Within r²SCAN, Cr2Ni9Ga (P4/mmm) is found to have a reflectance (λ = 450 nm) of 63 %, a reflectance (λ = 550 nm) of 68 %, a reflectance (λ = 633 nm) of 70 % and a reflectance (λ = 650 nm) of 70 %.
Within r²SCAN, tetragonal La2Ir4ZnP3 (P-4m2) is found to have a reflectance (λ = 450 nm) of 45 %, a reflectance (λ = 550 nm) of 46 %, a reflectance (λ = 633 nm) of 48 % and a reflectance (λ = 650 nm) of 48 %.
Within r²SCAN, LuNiSi3 (Cmmm) is found to have a reflectance (λ = 450 nm) of 51 %, a reflectance (λ = 550 nm) of 51 %, a reflectance (λ = 633 nm) of 50 % and a reflectance (λ = 650 nm) of 50 %.
orthorhombic SrAuZn2In (Imm2) was studied in r²SCAN, where its reflectance (λ = 450 nm) equals 53 %, its reflectance (λ = 550 nm) equals 70 %, its reflectance (λ = 633 nm) equals 72 % and its reflectance (λ = 650 nm) equals 72 %.
Within r²SCAN, cubic Y2MgIn (Fm-3m) is found to have a reflectance (λ = 450 nm) of 55 %, a reflectance (λ = 550 nm) of 53 %, a reflectance (λ = 633 nm) of 56 % and a reflectance (λ = 650 nm) of 55 %.
CsCl-type LuIr was studied in r²SCAN, where its reflectance (λ = 450 nm) equals 24 %, its reflectance (λ = 550 nm) equals 63 %, its reflectance (λ = 633 nm) equals 71 % and its reflectance (λ = 650 nm) equals 72 %.
Within r²SCAN, rhombohedral Ba2Zn17 (R-3m) is found to have a reflectance (λ = 450 nm) of 74 %, a reflectance (λ = 550 nm) of 72 %, a reflectance (λ = 633 nm) of 71 % and a reflectance (λ = 650 nm) of 71 %.
orthorhombic TiMo (Pmmn) was studied in r²SCAN, where its reflectance (λ = 450 nm) equals 56 %, its reflectance (λ = 550 nm) equals 59 %, its reflectance (λ = 633 nm) equals 60 % and its reflectance (λ = 650 nm) equals 62 %.
monoclinic Mg3Au4Zn2 (C2/m) was studied in r²SCAN, where its reflectance (λ = 450 nm) equals 71 %, its reflectance (λ = 550 nm) equals 78 %, its reflectance (λ = 633 nm) equals 79 % and its reflectance (λ = 650 nm) equals 79 %.
LaCu6 (P21/c) was studied in r²SCAN, where its reflectance (λ = 450 nm) equals 54 %, its reflectance (λ = 550 nm) equals 58 %, its reflectance (λ = 633 nm) equals 61 % and its reflectance (λ = 650 nm) equals 62 %.
monoclinic Th3B2C3 (P2/m) was studied in r²SCAN, where its reflectance (λ = 450 nm) equals 34 %, its reflectance (λ = 550 nm) equals 38 %, its reflectance (λ = 633 nm) equals 43 % and its reflectance (λ = 650 nm) equals 44 %.
orthorhombic Ni5AgZn6 (Cmmm) was studied in r²SCAN, where its reflectance (λ = 450 nm) equals 41 %, its reflectance (λ = 550 nm) equals 53 %, its reflectance (λ = 633 nm) equals 60 % and its reflectance (λ = 650 nm) equals 61 %.
orthorhombic BaSrAuGe2Si (Fmmm) was studied in r²SCAN, where its reflectance (λ = 450 nm) equals 43 %, its reflectance (λ = 550 nm) equals 43 %, its reflectance (λ = 633 nm) equals 42 % and its reflectance (λ = 650 nm) equals 41 %.
monoclinic NiCu4Au (C2/m) was studied in r²SCAN, where its reflectance (λ = 450 nm) equals 58 %, its reflectance (λ = 550 nm) equals 65 %, its reflectance (λ = 633 nm) equals 67 % and its reflectance (λ = 650 nm) equals 68 %.
ZrRh2Zn (P4/mmm) was studied in r²SCAN, where its reflectance (λ = 450 nm) equals 59 %, its reflectance (λ = 550 nm) equals 55 %, its reflectance (λ = 633 nm) equals 55 % and its reflectance (λ = 650 nm) equals 55 %.
orthorhombic Pd3Au2In8 (Cmmm) was studied in r²SCAN, where its reflectance (λ = 450 nm) equals 68 %, its reflectance (λ = 550 nm) equals 65 %, its reflectance (λ = 633 nm) equals 63 % and its reflectance (λ = 650 nm) equals 63 %.